Computed values

NaClO₄·H₂O (Pna2₁); r2SCAN+rVV10; conventional cell volume (Z = 4): 430.2 Å³
Sr₂IrO₂S₂ (I4/mmm); PBEsol; unit cell volume (14 atoms): 240.2 Å³
CaTi2Rh3 (P4/mmm); r2SCAN; unit-cell volume (6 atoms): 99.30 Å³
ScNi₄Zn₈ (I4/mmm); r2SCAN; cell volume V (Z = 2): 346.6 Å³
LaNi (P6₃/mmc); PBEsol; volume of the unit cell (4 atoms): 88.72 Å³; volume per atom: 22.18 Å³
Mg₂LaZnP₃ (P6₃/mmc); PET-MAD-S 1.6 (machine-learned potential); unit cell volume (14 atoms): 318.9 Å³; volume per atom: 22.78 Å³
Mn₂FeBr₃Cl₃ (Pmn2₁); r2SCAN+U; volume of the conventional unit cell: 438.5 Å³; number of atoms in the cell: 18
ordered Sr₀.₅Ca₀.₅CrO₄ (C2/m); HSE06; conventional cell volume: 355.0 Å³; number of atoms in the cell: 24
Li8Zn (I4/mmm); PBEsol; unit-cell volume (18 atoms): 323.8 Å³; volume per atom: 17.99 Å³
Ca₂InGe (P2₁/m); r2SCAN; unit cell volume: 223.0 Å³; number of formula units Z: 2
MnZn₆Ga (Amm2); r2SCAN; conventional cell volume: 231.5 Å³; number of formula units Z: 2
BaSrAg₂BiSb (Imm2); SevenNet-0 (machine-learned potential); volume of the unit cell (24 atoms): 767.9 Å³; volume per atom: 32.00 Å³
Ga13SbAs7P7 (R3); HSE06; unit cell volume (hexagonal axes): 1869 Å³; number of atoms in the cell: 84; volume per atom: 22.25 Å³
La₅ScSb₆ (C2/m); PET-OMAD-S (machine-learned potential); unit cell volume (24 atoms): 776.2 Å³
PbTiO₂Te (Pmm2); PBEsol; cell volume (Z = 1): 100.5 Å³
Nd₃ScBi₅ (P6₃/mcm); r2SCAN+rVV10; unit cell volume: 526.0 Å³; number of atoms in the cell: 18
chalcopyrite silver indium selenide (I4̄2d); HSE06; unit cell volume (Z = 4): 452.5 Å³; volume per atom: 28.28 Å³
TlZnCoF₆ (P3̄1c); PBE+U; conventional cell volume: 246.2 Å³; number of atoms in the cell: 18
TiAl2 (P63/mmc); revTPSS; cell volume V: 188.5 Å³; number of atoms in the cell: 12
SrPdCu₂ (R3̄m); MACE-MPA-0 (machine-learned potential); unit cell volume (hexagonal axes, Z = 3): 255.3 Å³; volume per atom: 21.27 Å³
BaBi(CO₃)₂ (C2/c); r2SCAN; unit cell volume: 601.6 Å³; number of formula units Z: 4
Hf₂W₂AlC₃ (P3̄m1); SevenNet-l3i5 (machine-learned potential); unit cell volume: 216.4 Å³; number of formula units Z: 2; volume per atom: 13.53 Å³
BiMg3V16O36 (P1); r2SCAN+U; cell volume V (Z = 1): 658.0 Å³
TaNbVN₃ (P6̄); r2SCAN+SOC; volume of the unit cell (6 atoms): 63.89 Å³
LaHgPb (P6₃mc); r2SCAN; conventional cell volume: 175.0 Å³; number of atoms in the cell: 6; volume per atom: 29.17 Å³
Mg₃CdS₄ (Pm3̄m); r2SCAN+rVV10; unit cell volume: 146.2 Å³; number of formula units Z: 1
NaMn₂SbSe (I4₁md); r2SCAN; conventional cell volume (20 atoms): 501.8 Å³
AlMo (Cmmm); PET-OMat-S (machine-learned potential); unit cell volume (12 atoms): 190.2 Å³; volume per atom: 15.85 Å³
Ag2CdSiSe2S2 (Pc); HSE06; cell volume V (Z = 2): 387.8 Å³
LaFeGe₂O₇ (P2₁/c); r2SCAN+U; unit cell volume (44 atoms): 570.7 Å³
delta2-molybdenum mononitride; SevenNet-l3i5 (machine-learned potential); conventional cell volume (Z = 2): 40.73 Å³
Rh₂CuAl (Fm3̄m); HSEsol+SOC; conventional cell volume: 202.0 Å³; number of atoms in the cell: 16